Calculated properties

tetragonal intermetallic Ti3NbCo2 (P4/mmm) was studied in DFT (r2SCAN), where its magnetic moment per formula unit equals 1.7 μB. Within optB86b-vdW, triclinic In2SiS3 (P-1) is found to have a magnetic moment of 0.00 μB/formula unit. Within HSE12s, tetragonal intermetallic Ta2WFe (P4/mmm) is found to have a total spin moment per formula unit of 1.40 μB. cubic intermetallic ScRu2Ga (Fm-3m) was studied in DFT (PBE), where its magnetic moment equals 0.00 μB/formula unit. tetragonal BiMg30VO32 (bismuth magnesium vanadium oxide) (P4/mmm) was studied in r2SCAN+U, where its magnetic moment equals 0.00 μB/formula unit. orthorhombic FeSO4 (iron(II) sulphate) (Pnma) was studied in HSEsol (remark: in its own antiferromagnetic order), where its total magnetic moment per formula unit equals 0.00 Bohr magnetons. monoclinic BaNbSbO6 (Pc) was studied in DFT (r2SCAN), where its total spin moment equals 0.00 μB/formula unit. Within DFT (r2SCAN), PbFCl-type terbium oxide chloride (remark: 4f moments left out) is found to have a net moment per formula unit of 0.00 μB. orthorhombic intermetallic Mn2NiMgAl4 (Pmmm) was studied in DFT-LDA (remark: another spin order may be lower), where its magnetic moment equals 4.78 μB/formula unit. rhombohedral Ba4Y3H17 (barium yttrium hydride) (R-3) was studied in DFT (r2SCAN), where its net magnetic moment equals 0.00 μB/formula unit. Within DFT (r2SCAN), marcasite-type iron diphosphide is found to have a net magnetic moment of 0.00 μB/formula unit. orthorhombic intermetallic RuAg (Cmmm) was studied in revPBE (remark: another spin order may be lower), where its total spin moment per formula unit equals 0.74 μB. DyIrInGa4 (P4/mmm) was studied in DFT (r2SCAN) (remark: another spin order may be lower), where its total magnetic moment per formula unit equals 4.69 μB. Ga3FeO6 (R3) was studied in SCAN (remark: another spin order may be lower), where its magnetic moment equals 5.0 μB/formula unit. monoclinic Cs2RbCl3F12 (C2/m) was studied in hybrid DFT (HSE06), where its magnetic moment equals 0.00 μB per formula unit. Within DFT (r2SCAN), hexagonal V5Ge3C (P6_3/mcm) is found to have a total spin moment of 0.00 μB/formula unit.